DFT results

PET-OMAD-S (machine-learned potential) gives Ge2S2TeZn (No. 156) a formation enthalpy of -0.27 eV per atom.
DFT (r2SCAN) gives Al4Au3Y2Zn (No. 115) a formation enthalpy of -0.72 eV per atom.
DFT (r2SCAN) gives La2Rh3Sn5 (Cmc21) a formation enthalpy of -0.78 eV per atom.
DFT (LDA) predicts that Sb2Se (No. 129) has a formation enthalpy of 0.08 eV per atom.